Calculated properties

1. InCdVBr₆ (P312): SevenNet-l3i5 (machine-learned potential) formation energy from the elements -0.93 eV per atom
2. K₃ICl₂ (P-3m1): r2SCAN+rVV10 hull distance 15 meV atom⁻¹, crystal binding energy relative to isolated atoms 3.21 eV per atom, mass density 2.55 g/cm3, E_form (SOC) -2.069 eV per atom